First-principles data

DFT (r2SCAN) predicts that SmCH (C2/m) has a unit cell volume of 169.6 Å³ and a number of atoms in the cell of 12.

hybrid DFT (HSE06) predicts that TiNbGaAl (Pmmm) has a conventional cell volume (Z = 1) of 63.95 Å³ and a volume per atom of 15.99 Å³.